Computed values

At the HSE06 hybrid DFT level, CdBeS₂ in Pna2₁ shows a complexity factor of the holes in HSE06 of 1.1, a hole mass in HSE06, in the lightest direction of 0.68 mₑ, a hole mass in HSE06, in the heaviest direction of 1.68 mₑ, a least vertical distance from the holes' band to the next, near its edge, in HSE06 of 0.03 eV, an assured complexity factor of the holes in HSE06 of 1.1 and an assured density-of-states mass of the holes in HSE06 of 1.08 mₑ.